## Ge1 In1 Pu2 [#123]
HSE results
remark: not the ground state; doubtful: it relaxed to a cell whose proportions differ from the given one's by over 8%
total spin moment: 0.00 μB per formula unit

## Ca6IrHg3 [Immm]
r²SCAN results
total spin moment: 0.00 μB per formula unit

## Ga1 Ni1 Y1 [#62]
r²SCAN results
total spin moment: 0.00 μB per formula unit

## La1 Ni8 Pr1 Ru2 [#51]
r²SCAN results
remark: 4f moments left out
total spin moment: 5.73 μB per formula unit

## Au1 K1 Mn1 S2 [#67]
r2SCAN+rVV10 results
total spin moment: 0.00 μB per formula unit

## Mn3 Si1 [#123]
GGA-PBEsol results
total spin moment: 0.00 μB per formula unit

## Al5 Co1 Ti2 [#123]
LDA+SOC results
total spin moment: 0.39 μB per formula unit

## Mo1 Ni4 [#166]
PBEsol+SOC results
remark: another spin order may be lower
total spin moment: 1.64 μB per formula unit

## TiVI6 [P-31m]
r2SCAN+D3(BJ) results
remark: not the ground state
total spin moment: 3.00 μB per formula unit

## La3ZrN4 [R-3m]
r²SCAN results
total spin moment: 0.00 μB per formula unit

## MnPtO3 [R3c]
GGA-PBE results
total spin moment: 0.00 μB per formula unit

## As1 H1 Pu1 Rh1 [#129]
r²SCAN results
total spin moment: 0.00 μB per formula unit